At the DFT-HSE06 level, SSbSeSnY₄ (space group #10) shows a longitudinal speed of sound in a polycrystal of 4.747 km/s, a transverse speed of sound in a polycrystal of 2.780 km/s and an elastic Debye temperature of 309.1 K. At the PET-OMAD-S (machine-learned potential) level, MgNTi₃ (space group #221) shows a longitudinal speed of sound in a polycrystal of 7.288 km/s, a transverse speed of sound in a polycrystal of 3.880 km/s and an elastic Debye temperature of 532.6 K. At the DFT (LDA) level, C₄HfSi₃ (space group #215) (Imm2 chemical order, 50% hetero-pairs) shows a longitudinal speed of sound in a polycrystal of 7.630 km/s, a transverse speed of sound in a polycrystal of 4.054 km/s and an elastic Debye temperature of 599.0 K. According to DFT-PBEsol, ordered Mg₀.₂₅Cd₀.₇₅Se₀.₂₅S₀.₂₅Te₀.₅ (space group #6) has a longitudinal speed of sound in a polycrystal of 3.585 km/s, a transverse speed of sound in a polycrystal of 1.681 km/s and an elastic Debye temperature of 182.0 K.